When interstitial hydrogen in SrSb2F12 in No. 2 (at the defect's most favorable μ limit) is calculated with r²SCAN+rVV10 with HSE06 band edges (remark: further charges may be stable), the formation energy with Fermi level at valence band top (charge +1) is -3.84 eV, the formation energy with Fermi level at valence band top (charge 0) is 1.39 eV and the formation energy with Fermi level at valence band top (charge -1) is 6.46 eV.
When C22H8F8 in No. 2 is calculated with r²SCAN+rVV10 shifted to the HSE06 gap, the refractive index at long wavelengths is 1.88, the electronic permittivity is 3.52, the refractive index at 589 nm is 1.97, the birefringence at long wavelengths is 0.670, the birefringence at 589 nm is 0.802 and the Abbe number is 12.
When the La-Pd-Pt compound LaPd4Pt2 in No. 139 is calculated with r²SCAN, the field gradient's asymmetry (La) is 0.00, the field gradient Vzz (Pd) is 9.66 ×10²¹ V/m² and the field gradient's asymmetry (Pd) is 0.56.
We ran r²SCAN with HSE06 band edges on an oxygen vacancy in thoreaulite (SnTa2O6) (Wyck. 8f, x/a = 0.07, y/b = 0.08, z/c = 0.59) (remark: further charges may be stable) and found that its unpaired electrons (charge +2) is 0.00, its unpaired electrons (charge +1) is 1 and its unpaired electrons (charge 0) is 0.00.
We ran HSE06 + SOC on Ag3AsO4 in No. 15 and found that its undoped conductivity over relaxation time (best conducting, 900 K) is 0.0049 ×10¹⁸ per Ω m s, its undoped conductivity over relaxation time (second, 900 K) is 0.0032 ×10¹⁸ per Ω m s and its undoped conductivity over relaxation time (third, 900 K) is 0.0021 ×10¹⁸ per Ω m s.
When electron carriers in zirconium palladium aluminum antimonide Zr2Pd2AlSb in No. 122 is calculated with HSE06 + SOC, the Seebeck coefficient at 600 K (doping 1e+18 per cm³) is -618 μV/K, the Seebeck coefficient at 600 K (doping 1e+19 per cm³) is -428 μV/K, the Seebeck coefficient at 600 K (doping 1e+20 per cm³) is -238 μV/K and the Seebeck coefficient at 600 K (doping 1e+21 per cm³) is -81 μV/K.
We ran r²SCAN on the calcium titanium iridium oxide CaTi2IrO8 in No. 65 and found that its electron mass (along a) is 0.94 m_e, its electron mass (along b) is 9.4 m_e and its electron mass (along c) is 15 m_e.
When Hg2TcO2F4 in No. 12 is calculated with r²SCAN+rVV10 shifted to the HSE06 gap, the refractive index at 589 nm (along b) is 2.00, the refractive index at 589 nm (at 34° from a) is 2.17 and the refractive index at 589 nm (at 52° from c) is 3.13.